Calculated properties

amorphous Fe76B14Nb10 by r²SCAN (remark: a learned potential made the glass) => harmonic vibrational heat capacity per unit mass at 100 K 0.227 kJ/(kg K), harmonic vibrational heat capacity per unit mass at 150 K 0.313 kJ/(kg K), harmonic vibrational heat capacity per unit mass at 200 K 0.363 kJ/(kg K), harmonic vibrational heat capacity per unit mass at 250 K 0.392 kJ/(kg K), harmonic vibrational heat capacity per unit mass at room temperature 0.411 kJ/(kg K), harmonic vibrational heat capacity per unit mass at 400 K 0.433 kJ/(kg K)
tetragonal MnNiGa₄ [P4/mmm] by SCAN => net magnetization 0.55 Bohr magnetons per atom
cubic LiMgAs [F4̄3m], holes by r²SCAN with spin–orbit coupling => S at carrier concentration 1e+18 cm⁻³ and T = 600 K 643 μV/K, S at carrier concentration 1e+19 cm⁻³ and T = 600 K 446 μV/K, S at carrier concentration 1e+20 cm⁻³ and T = 600 K 257 μV/K, S at carrier concentration 1e+21 cm⁻³ and T = 600 K 111 μV/K
SrTiF₆, (110)-oriented film, about 9 Å thick (on the ordered crystal's own axes), with H for the outermost F by GGA-PBEsol => largest on-site spin moment 0.095 μ_B